Calculated properties

Ta2MnFe5B2 (P4/mbm) by r2SCAN -> electrons per atom (filled shells, Ta 5d) 4.0, band centre from the Fermi level (filled shells, Ta 5d) -3.03 eV, electrons per atom (filled shells, Mn 3d) 5.7, band centre from the Fermi level (filled shells, Mn 3d) -2.06 eV, electrons per atom (filled shells, Fe 3d) 6.8, band centre from the Fermi level (filled shells, Fe 3d) -2.21 eV
C20H28MnNa2O26 (C2/m) by r2SCAN+U+rVV10 -> field gradient Vzz (Na) 0.88 ×10²¹ V/m², field gradient's asymmetry (Na) 0.51, quadrupole coupling size (Na) 2.21 MHz, highest NQR line (Na) 1.15 MHz, field gradient Vzz (Mn) -1.42 ×10²¹ V/m², field gradient's asymmetry (Mn) 0.61
Nb2InC MAX phase (P6_3/mmc) by r2SCAN -> interband ε2 (3 eV) 20, interband ε2 (5 eV) 15
NaO2Cl (Cmcm) by vdW-DF2 -> shear modulus (Hill average) 9.07 GPa, Young's modulus (Hill average) 23.97 GPa, Poisson's ratio (Hill average) 0.321, longitudinal speed of sound in a polycrystal 3.831 km/s, transverse speed of sound in a polycrystal 1.966 km/s
F-43m AlSb(110) on I-42d CuAlTe2(110), fit 2 by r2SCAN+rVV10 with dielectric-dependent hybrid r2SCAN band edges (remark: this method missed its lab check) -> valence offset (film less substrate) 0.31 eV, conduction offset (film less substrate) -0.25 eV
TaVMo2B4 (Amm2) by r2SCAN -> plasma frequency 5.27 eV, rms Fermi velocity 4.90 ×10⁵ m/s, resistivity times mean free path 9.41 ×10⁻¹⁶ Ω m², lowest plasma frequency 4.84 eV, highest plasma frequency 5.52 eV, resistivity times mean free path along best axis 8.68 ×10⁻¹⁶ Ω m²
Ba6Te2Se3S (C2/m), electrons by r2SCAN + SOC -> Seebeck coefficient at 300 K (doping 1e+18 per cm³) -496 μV/K, Seebeck coefficient at 300 K (doping 1e+19 per cm³) -300 μV/K, Seebeck coefficient at 300 K (doping 1e+20 per cm³) -126 μV/K, Seebeck coefficient at 300 K (doping 1e+21 per cm³) -30 μV/K
La5Pt4Au (Immm) by r2SCAN -> shear modulus 28.0 GPa, Young's modulus 74.6 GPa, Poisson ratio 0.33, density 10 g/cm³, hydrostatic bulk modulus 74.8 GPa, universal anisotropy index 0.89
Si (I-43m) by r2SCAN (remark: signs depend on the cell's orientation) -> piezoelectric stress coefficient (e14) 0.00 C/m²
C12H10CdCl2N6S2 (P2/c) by r2SCAN+rVV10 -> energy above hull 295 meV/atom, cohesive energy 4.74 eV/atom, density 1.97 g/cm³
La3AcH8 (Pm-3m) by r2SCAN -> interband ε2 (0.5 eV) 0.31, interband ε2 (0.75 eV) 0.06, interband ε2 (1 eV) 0.05, interband ε2 (1.25 eV) 0.03, interband ε2 (1.5 eV) 0.35, interband ε2 (2 eV) 9.7
Ba2In2O5(100)/BaSnO3(100) stack by r2SCAN+rVV10 -> shortest distance across 1.95 Å